DFT results

DFT (r2SCAN) run on Na5Tm4Si4O16F [I-4] finished: vibrational contribution to the entropy at 50 K = 36 J/(mol K), vibrational contribution to the entropy at 100 K = 150 J/(mol K), vibrational contribution to the entropy at 200 K = 393 J/(mol K), vibrational contribution to the entropy at 298 K = 594 J/(mol K), vibrational contribution to the entropy at 600 K = 1026 J/(mol K), vibrational contribution to the entropy at 1000 K = 1386 J/(mol K)
DFT (r2SCAN) run on KH₂PO₃S [Cm, monoclinic] finished: vibrational contribution to the entropy at 50 K = 17.6 J/(mol K), vibrational contribution to the entropy at 100 K = 50.4 J/(mol K), vibrational contribution to the entropy at 200 K = 105.6 J/(mol K), vibrational contribution to the entropy at 298 K = 147.2 J/(mol K), vibrational contribution to the entropy at 600 K = 244.0 J/(mol K), vibrational contribution to the entropy at 1000 K = 328.8 J/(mol K)
DFT (r2SCAN) run on FeCo3 [P4/mmm] finished: vibrational contribution to the entropy at 50 K = 3.6 J/(mol K), vibrational contribution to the entropy at 100 K = 22.8 J/(mol K), vibrational contribution to the entropy at 200 K = 68.4 J/(mol K), vibrational contribution to the entropy at 298 K = 103.2 J/(mol K), vibrational contribution to the entropy at 600 K = 169.2 J/(mol K), vibrational contribution to the entropy at 1000 K = 219.6 J/(mol K)
DFT (r2SCAN) run on Ag3PO4 [Pmn21] finished: vibrational contribution to the entropy at 50 K = 48.0 J/(mol K), vibrational contribution to the entropy at 100 K = 101.6 J/(mol K), vibrational contribution to the entropy at 200 K = 180.8 J/(mol K), vibrational contribution to the entropy at 298 K = 238.4 J/(mol K), vibrational contribution to the entropy at 600 K = 356.0 J/(mol K), vibrational contribution to the entropy at 1000 K = 452.0 J/(mol K); vs measured: Ag3PO4 (cubic, P-43n): standard entropy = 258 J/(mol K) (298 K)
DFT (r2SCAN) run on AgAu2O4 [I41/a] finished: vibrational contribution to the entropy at 50 K = 16.8 J/(mol K), vibrational contribution to the entropy at 100 K = 51.1 J/(mol K), vibrational contribution to the entropy at 200 K = 112.0 J/(mol K), vibrational contribution to the entropy at 298 K = 162.4 J/(mol K), vibrational contribution to the entropy at 600 K = 268.8 J/(mol K), vibrational contribution to the entropy at 1000 K = 354.2 J/(mol K)
r2SCAN+U run on Ni₂Si(P₂O₇)₂ [C2/c, monoclinic] finished: vibrational contribution to the entropy at 50 K = 17 J/(mol K), vibrational contribution to the entropy at 100 K = 74 J/(mol K), vibrational contribution to the entropy at 200 K = 202 J/(mol K), vibrational contribution to the entropy at 298 K = 317 J/(mol K), vibrational contribution to the entropy at 600 K = 588 J/(mol K), vibrational contribution to the entropy at 1000 K = 825 J/(mol K)
r2SCAN+rVV10 run on Ag2CdSnTe3S [Cm] finished: vibrational contribution to the entropy at 50 K = 85.6 J/(mol K), vibrational contribution to the entropy at 100 K = 175.2 J/(mol K), vibrational contribution to the entropy at 200 K = 293.6 J/(mol K), vibrational contribution to the entropy at 298 K = 369.6 J/(mol K), vibrational contribution to the entropy at 600 K = 506.4 J/(mol K), vibrational contribution to the entropy at 1000 K = 607.2 J/(mol K)
DFT (r2SCAN) run on cesium dodecachlorododecaborate (Cs₂B₁₂Cl₁₂) [R-3, rhombohedral] finished: vibrational contribution to the entropy at 50 K = 117 J/(mol K), vibrational contribution to the entropy at 100 K = 255 J/(mol K), vibrational contribution to the entropy at 200 K = 463 J/(mol K), vibrational contribution to the entropy at 298 K = 624 J/(mol K), vibrational contribution to the entropy at 600 K = 980 J/(mol K), vibrational contribution to the entropy at 1000 K = 1287 J/(mol K)
DFT (r2SCAN) run on PrBi₂O₄I [P4/mmm, tetragonal] finished: vibrational contribution to the entropy at 50 K = 33.6 J/(mol K), vibrational contribution to the entropy at 100 K = 88.0 J/(mol K), vibrational contribution to the entropy at 200 K = 175.2 J/(mol K), vibrational contribution to the entropy at 298 K = 240.8 J/(mol K), vibrational contribution to the entropy at 600 K = 369.6 J/(mol K), vibrational contribution to the entropy at 1000 K = 469.6 J/(mol K)
r2SCAN+rVV10 run on Co(C10H8N2)(C2O4) [C2] finished: vibrational contribution to the entropy at 50 K = 38 J/(mol K), vibrational contribution to the entropy at 100 K = 94 J/(mol K), vibrational contribution to the entropy at 200 K = 200 J/(mol K), vibrational contribution to the entropy at 298 K = 294 J/(mol K), vibrational contribution to the entropy at 600 K = 540 J/(mol K), vibrational contribution to the entropy at 1000 K = 791 J/(mol K)
r2SCAN+U run on Mg6CoO8 [Fm-3m] finished: vibrational contribution to the entropy at 50 K = 3 J/(mol K), vibrational contribution to the entropy at 100 K = 22 J/(mol K), vibrational contribution to the entropy at 200 K = 106 J/(mol K), vibrational contribution to the entropy at 298 K = 200 J/(mol K), vibrational contribution to the entropy at 600 K = 417 J/(mol K), vibrational contribution to the entropy at 1000 K = 598 J/(mol K)
DFT (r2SCAN) run on calcium tantalum oxynitride (CaTaO₂N) [Pmc2₁, orthorhombic] finished: vibrational contribution to the entropy at 50 K = 6.0 J/(mol K), vibrational contribution to the entropy at 100 K = 25.0 J/(mol K), vibrational contribution to the entropy at 200 K = 67.0 J/(mol K), vibrational contribution to the entropy at 298 K = 102.5 J/(mol K), vibrational contribution to the entropy at 600 K = 178.0 J/(mol K), vibrational contribution to the entropy at 1000 K = 238.5 J/(mol K)
DFT (r2SCAN) run on CeY₄N₅ [I4/m, tetragonal] finished: vibrational contribution to the entropy at 50 K = 10 J/(mol K), vibrational contribution to the entropy at 100 K = 50 J/(mol K), vibrational contribution to the entropy at 200 K = 145 J/(mol K), vibrational contribution to the entropy at 298 K = 223 J/(mol K), vibrational contribution to the entropy at 600 K = 383 J/(mol K), vibrational contribution to the entropy at 1000 K = 507 J/(mol K)
DFT (r2SCAN) run on Hf₂Te [C2/m, monoclinic] finished: vibrational contribution to the entropy at 50 K = 17.1 J/(mol K), vibrational contribution to the entropy at 100 K = 49.8 J/(mol K), vibrational contribution to the entropy at 200 K = 95.1 J/(mol K), vibrational contribution to the entropy at 298 K = 123.9 J/(mol K), vibrational contribution to the entropy at 600 K = 175.2 J/(mol K), vibrational contribution to the entropy at 1000 K = 213.3 J/(mol K)
DFT (r2SCAN) run on Cs₂CdV₂O₆Cl₂ [Cm, monoclinic] finished: vibrational contribution to the entropy at 50 K = 75 J/(mol K), vibrational contribution to the entropy at 100 K = 174 J/(mol K), vibrational contribution to the entropy at 200 K = 317 J/(mol K), vibrational contribution to the entropy at 298 K = 416 J/(mol K), vibrational contribution to the entropy at 600 K = 615 J/(mol K), vibrational contribution to the entropy at 1000 K = 774 J/(mol K)
DFT (r2SCAN) run on KLaP4O12 [P21] finished: vibrational contribution to the entropy at 50 K = 31 J/(mol K), vibrational contribution to the entropy at 100 K = 97 J/(mol K), vibrational contribution to the entropy at 200 K = 223 J/(mol K), vibrational contribution to the entropy at 298 K = 326 J/(mol K), vibrational contribution to the entropy at 600 K = 563 J/(mol K), vibrational contribution to the entropy at 1000 K = 770 J/(mol K)
r2SCAN+rVV10 run on C4H5LiO6 [P21] finished: vibrational contribution to the entropy at 50 K = 19 J/(mol K), vibrational contribution to the entropy at 100 K = 54 J/(mol K), vibrational contribution to the entropy at 200 K = 122 J/(mol K), vibrational contribution to the entropy at 298 K = 181 J/(mol K), vibrational contribution to the entropy at 600 K = 334 J/(mol K), vibrational contribution to the entropy at 1000 K = 486 J/(mol K)
r2SCAN+rVV10 run on Ba₂GaSnP [P2₁/m, monoclinic] finished: vibrational contribution to the entropy at 50 K = 39.0 J/(mol K), vibrational contribution to the entropy at 100 K = 93.5 J/(mol K), vibrational contribution to the entropy at 200 K = 167.5 J/(mol K), vibrational contribution to the entropy at 298 K = 214.5 J/(mol K), vibrational contribution to the entropy at 600 K = 299.5 J/(mol K), vibrational contribution to the entropy at 1000 K = 363.0 J/(mol K)
DFT (r2SCAN) run on Sr₂MnN₃ [Cmce, orthorhombic] finished: vibrational contribution to the entropy at 50 K = 10.2 J/(mol K), vibrational contribution to the entropy at 100 K = 39.0 J/(mol K), vibrational contribution to the entropy at 200 K = 94.8 J/(mol K), vibrational contribution to the entropy at 298 K = 139.2 J/(mol K), vibrational contribution to the entropy at 600 K = 230.4 J/(mol K), vibrational contribution to the entropy at 1000 K = 303.6 J/(mol K)
DFT (r2SCAN) run on CuMg30AlO32 [P4/mmm] finished: vibrational contribution to the entropy at 50 K = 13 J/(mol K), vibrational contribution to the entropy at 100 K = 102 J/(mol K), vibrational contribution to the entropy at 200 K = 480 J/(mol K), vibrational contribution to the entropy at 298 K = 890 J/(mol K), vibrational contribution to the entropy at 600 K = 1837 J/(mol K), vibrational contribution to the entropy at 1000 K = 2611 J/(mol K)
r2SCAN+rVV10 run on Bi₂Sn₂Te₅ [P-3m1, trigonal] finished: vibrational contribution to the entropy at 50 K = 99.0 J/(mol K), vibrational contribution to the entropy at 100 K = 217.8 J/(mol K), vibrational contribution to the entropy at 200 K = 361.8 J/(mol K), vibrational contribution to the entropy at 298 K = 449.1 J/(mol K), vibrational contribution to the entropy at 600 K = 604.8 J/(mol K), vibrational contribution to the entropy at 1000 K = 719.1 J/(mol K)
r2SCAN+rVV10 run on titanium triselenide (TiSe₃) [P2₁/m, monoclinic] finished: vibrational contribution to the entropy at 50 K = 16.8 J/(mol K), vibrational contribution to the entropy at 100 K = 50.0 J/(mol K), vibrational contribution to the entropy at 200 K = 102.8 J/(mol K), vibrational contribution to the entropy at 298 K = 139.2 J/(mol K), vibrational contribution to the entropy at 600 K = 206.4 J/(mol K), vibrational contribution to the entropy at 1000 K = 256.8 J/(mol K)
r2SCAN+rVV10 run on Ba₂GeTe₂Se₂ [P2₁/m, monoclinic] finished: vibrational contribution to the entropy at 50 K = 65.1 J/(mol K), vibrational contribution to the entropy at 100 K = 147.0 J/(mol K), vibrational contribution to the entropy at 200 K = 252.7 J/(mol K), vibrational contribution to the entropy at 298 K = 318.5 J/(mol K), vibrational contribution to the entropy at 600 K = 438.9 J/(mol K), vibrational contribution to the entropy at 1000 K = 527.8 J/(mol K)
r2SCAN+U run on Sr₂MnPdO₆ [R-3, rhombohedral] finished: vibrational contribution to the entropy at 50 K = 13 J/(mol K), vibrational contribution to the entropy at 100 K = 55 J/(mol K), vibrational contribution to the entropy at 200 K = 146 J/(mol K), vibrational contribution to the entropy at 298 K = 221 J/(mol K), vibrational contribution to the entropy at 600 K = 377 J/(mol K), vibrational contribution to the entropy at 1000 K = 500 J/(mol K)